DFT results

Within r2SCAN meta-GGA, CaAl3Ge [I4mm] is found to have an imaginary dielectric function ε2 (interband only) at 0.5 eV of 29, an imaginary dielectric function ε2 (interband only) at 0.75 eV of 23, an imaginary dielectric function ε2 (interband only) at 1 eV of 25, an imaginary dielectric function ε2 (interband only) at 1.25 eV of 26, an imaginary dielectric function ε2 (interband only) at 1.5 eV of 25 and an imaginary dielectric function ε2 (interband only) at 2 eV of 24. Within r²SCAN + SOC, free holes in BaCuBi [P63/mmc] (remark: The undoped crystal's own electrons and holes change the coefficient by 10 μV/K or more up to 10²⁰ per cm³ at 300 K, up to 10²⁰ at 600 K and up to 10²⁰ at 900 K, and the second set's often at heavier doping and lower temperature too. Those values, of which some even have their sign reversed, hang on the overlap, and on giving electrons and holes the same relaxation time. r2SCAN can close a real gap) is found to have a thermopower at 900 K for a doping level of 1e+18 cm⁻³ of -18 μV/K and a thermopower at 900 K for a doping level of 1e+21 cm⁻³ of 45 μV/K. Within r²SCAN + SOC, free carriers (electrons) in MgSn(PO4)2 [C2/m] is found to have a maximum PF/τ at room temperature of 3.1 ×10¹⁰ W/(m K² s), a maximum PF/τ at 600 K of 8.4 ×10¹⁰ W/(m K² s) and a maximum PF/τ at 900 K of 15 ×10¹⁰ W/(m K² s). Within r²SCAN+rVV10 with HSE06 band edges, S vacancy in YPSe3S [P-1] (remark: further charges may be stable) is found to have a no. of unpaired electrons for defect charge +1 of 1 and a no. of unpaired electrons for defect charge 0 of 0.00. Within r²SCAN+D3(BJ), SbScS2Te [Cm] is found to have a directionally averaged hole effective mass (harmonic mean) of 0.401 m_0 and an ω_max(Γ) of the simulation cell of 323.1 cm^-1. EuB2O4Cl [P-1] was studied in r2SCAN meta-GGA, where its volume per atom equals 13.0 Å3/atom. Ba2ZnTaO6 [Fm-3m] was studied in r2SCAN meta-GGA, where its unscreened intraband plasma energy equals 2.42 eV, its lowest plasmon frequency equals 1.61 eV, its width of the transparency window above the plasmon equals 0.01 eV, its solar absorptance of an opaque sample equals 71 %, its luminous transmittance of a 10 nm thick film equals 98 % and its average imaginary part of the interband relative permittivity (800–2500 nm) equals 3.8. Within r2SCAN meta-GGA, Y6AsP3S2 [C2/m] is found to have a Drude plasma frequency of 4.30 eV, an RMS Fermi velocity of 8.13 ×10⁵ m/s, a ρ0λ product of 22.2 ×10⁻¹⁶ Ω m², a minimum plasma energy ħω_p of 4.17 eV, a maximum Drude plasma frequency of 4.37 eV and a ρ0λ along the best axis of 20.9 ×10⁻¹⁶ Ω m².